Simulation summary

compound  symmetry  theory  result
C3H9AlO9  R-3  r²SCAN+rVV10  ΔE_hull 66 meV/atom; cohesive energy (E_coh) 4.61 eV atom⁻¹; volumetric mass density 1.65 g/cm3
TlCaAsI6  P312  r²SCAN+rVV10  ΔE_hull 53 meV/atom; cohesive energy (E_coh) 2.63 eV atom⁻¹; volumetric mass density 4.80 g/cm3; formation energy per atom including spin-orbit coupling -0.787 eV atom⁻¹